Simulation summary

formula & symmetry & functional & result \\
\hline
orthorhombic ZrCuRbTe2S & No. 63 & r2SCAN+rVV10 & Im ε$_{inter}$ at ħω = 0.5 eV 10; Im ε$_{inter}$ at ħω = 0.75 eV 6.9; Im ε$_{inter}$ at ħω = 1 eV 2.9; Im ε$_{inter}$ at ħω = 1.25 eV 3.5; Im ε$_{inter}$ at ħω = 1.5 eV 3.2; Im ε$_{inter}$ at ħω = 2 eV 7.4 \\
Mg$_3$Al$_2$ & #65 & r²SCAN & Im ε$_{inter}$ at ħω = 3 eV 5.2; Im ε$_{inter}$ at ħω = 5 eV 1.1 \\
MgRuGe2 & Cmcm & r²SCAN & Im ε$_{inter}$ at ħω = 3 eV 20; Im ε$_{inter}$ at ħω = 5 eV 14 \\
Rh2Zn & Cm & r²SCAN & Im ε$_{inter}$ at ħω = 0.5 eV 121; Im ε$_{inter}$ at ħω = 0.75 eV 85; Im ε$_{inter}$ at ħω = 1 eV 67; Im ε$_{inter}$ at ħω = 1.25 eV 51; Im ε$_{inter}$ at ħω = 1.5 eV 40; Im ε$_{inter}$ at ħω = 2 eV 27 \\
SrMg2In & P4/nmm & r²SCAN & Im ε$_{inter}$ at ħω = 0.5 eV 24; Im ε$_{inter}$ at ħω = 0.75 eV 26; Im ε$_{inter}$ at ħω = 1 eV 38; Im ε$_{inter}$ at ħω = 1.25 eV 41; Im ε$_{inter}$ at ħω = 1.5 eV 31; Im ε$_{inter}$ at ħω = 2 eV 21 \\
Zr$_3$Mo & #44 & r²SCAN & Im ε$_{inter}$ at ħω = 0.5 eV 105; Im ε$_{inter}$ at ħω = 0.75 eV 61; Im ε$_{inter}$ at ħω = 1 eV 45; Im ε$_{inter}$ at ħω = 1.25 eV 34; Im ε$_{inter}$ at ħω = 1.5 eV 26; Im ε$_{inter}$ at ħω = 2 eV 20 \\
SrHfZn$_4$ & #191 & r²SCAN & Im ε$_{inter}$ at ħω = 0.5 eV 19; Im ε$_{inter}$ at ħω = 0.75 eV 27; Im ε$_{inter}$ at ħω = 1 eV 18; Im ε$_{inter}$ at ħω = 1.25 eV 15; Im ε$_{inter}$ at ħω = 1.5 eV 18; Im ε$_{inter}$ at ħω = 2 eV 18 \\
Ca$_2$LaYSe$_4$ & #10 & r2SCAN+rVV10 & Im ε$_{inter}$ at ħω = 3 eV 0.86; Im ε$_{inter}$ at ħω = 5 eV 6.1 \\